We ran r²SCAN on tetragonal Y$_{2}$Pd$_{4}$CuSb$_{3}$ (P$\bar{4}$m2) and found that its hyperbolic window width is 0.00 eV and its mean interband ε″ (800–2500 nm) is 34.
When cubic La$_{3}$S$_{4}$ (I$\bar{4}$3d) is calculated with r²SCAN, the superconducting Tc (mu* = 0.10) is 18 K and the superconducting Tc (mu* = 0.16) is 14 K.
When triclinic Na$_{2}$Mg(SeO$_{4}$)$_{2}$·2H$_{2}$O (P$\bar{1}$) is calculated with r2SCAN shifted to the HSE06 gap, the refractive index at 589 nm in a direction 14° from the a axis is 1.62, the refractive index n for 589 nm light polarised at 51° to the c axis is 1.64 and the refractive index n for 589 nm light polarised at 39° to the c axis is 1.66.
When monoclinic SrAuZn (C2/m) is calculated with r²SCAN, the Zn NQCC (absolute value) is 9.81 MHz and the highest Zn NQR frequency is 2.93 MHz.
When GaS (R-3m) (-1% uniaxial strain along [0001]) is calculated with rev-vdW-DF2, the strain energy per atom is 0.421 meV/atom and the tension-positive uniaxial stress is -0.405 GPa.
We ran LDA (VWN) on tetragonal SrPb$_{2}$Bi (P4/mmm) (+1.6% (110) biaxial strain) and found that its average band velocity magnitude at E$_{F}$ is 6.339 10⁵ m/s.
We ran PET-OMat-S (machine-learned potential) on tetragonal Ag$_{4}$Mg$_{2}$InGa (P4/mmm) and found that its K$_{0}$ is 69 GPa.
We ran r2SCAN+U on tetragonal RbKMnV$_{2}$O$_{7}$ (P4$_{2}$/mnm) and found that its maximum local moment m$_{max}$ is 4.03 Bohr magnetons, its net magnetization is 0.00 T and its min(E$_{non}$-FM) − E$_{FM}$ is -1 meV per magnetic atom.
When hexagonal Ti$_{6}$ZnSb$_{2}$ (P$\bar{6}$2m) is calculated with r²SCAN, the elastic stiffness C11 is 220 GPa, the elastic stiffness C12 is 89.9 GPa, the elastic stiffness C13 is 84.3 GPa, the elastic stiffness C33 is 157 GPa and the elastic stiffness C44 is 74.1 GPa.
When triclinic Ag$_{2}$PbNpCl$_{8}$ (P$\bar{1}$) is calculated with HSE, the theoretical energy band gap is 2.25 eV.
When monoclinic Ba$_{2}$MgIn$_{2}$P$_{4}$ (C2/m) is calculated with r2SCAN+rVV10, the energy above the convex hull is 71 meV/atom, the E$_{coh}$ is 3.70 eV/atom and the calculated density is 4.71 g cm⁻³.
When orthorhombic Ba$_{3}$TeS$_{2}$ (Pnma) is calculated with r²SCAN, the net magnetization is 0.00 μB per atom.